First-principles data

According to HSE06, La3Ga5ZrO14 [P321] has a calculated band gap of 5.59 eV.
At the HSE06 level, orthorhombic Sr$_{3}$As$_{4}$S$_{9}$ [Pna2$_{1}$] shows a calculated band gap of 2.12 eV.